r²SCAN predicts that PbO2 (space group I41/amd) (-1.5% biaxial strain in the (100) plane) has a lowest optical phonon at the zone centre (negative if imaginary) of 91.66 cm⁻¹.
HSE06 predicts that La2Au (space group P-3m1) (constrained to the La2Ir lattice) has a lowest optical phonon at the zone centre (negative if imaginary) of 25.29 cm⁻¹.
r2SCAN+rVV10 gives ZrTiSe4 (space group C2/m) (remark: doubtful) a lowest optical phonon at the zone centre (negative if imaginary) of -50.31 cm⁻¹.
MACE-MPA-0 (machine-learned potential) gives Ru2Co3Ag (space group P4/mmm) a lowest optical phonon at the zone centre (negative if imaginary) of 78.14 cm⁻¹.